Computed values

Our DFT code (r²SCAN) run on CuGaO2 with 35% CuScO2, doped with 10^16 cm⁻³ Na, grown at 960 °C with anion share 0.5 and copper share 0.6 and 10^0 bar of hydrogen, annealed at 500 °C (remark: hydrogen from H2 or its compound with the anion, whichever gives it the lower chemical potential) finished: decimal logarithm of the compensation charge density in cm⁻³ = 15.38
Our DFT code (r²SCAN) run on diamond (C), doped with 10^19.3 cm⁻³ B, grown at 1500 °C (remark: an upper limit) finished: decimal logarithm of the compensation charge density in cm⁻³ = 12
Our DFT code (r²SCAN) run on SnS, doped with 10^18.4 cm⁻³ Na, grown at 370 °C with anion share 1 (remark: an upper limit) finished: decimal logarithm of the compensation charge density in cm⁻³ = 12
VASP (PBEsol with hybrid band edges) run on WSe2 doped to 10^17.1 cm⁻³ with arsenic, grown at 1100 °C in 10^−3.5 bar of hydrogen with the anion chemical potential a fraction 0.15 of the way from the anion-poor to the anion-rich limit, and subsequently annealed at 425 °C (remark: an upper limit) finished: decimal logarithm of the compensation charge density in cm⁻³ = 12
Our DFT code (r²SCAN) run on GaAs doped to 10^18.85 cm⁻³ with beryllium and grown at 1000 °C with the anion chemical potential a fraction 0.15 of the way from the anion-poor to the anion-rich limit (remark: an upper limit) finished: decimal logarithm of the compensation charge density in cm⁻³ = 12
Our DFT code (r²SCAN) run on AlSb doped to 10^17.52 cm⁻³ with magnesium, grown at 680 °C in 10^−1 bar of hydrogen with the anion chemical potential a fraction 0.3 of the way from the anion-poor to the anion-rich limit, and subsequently annealed at 450 °C (remark: an upper limit) finished: decimal logarithm of the compensation charge density in cm⁻³ = 12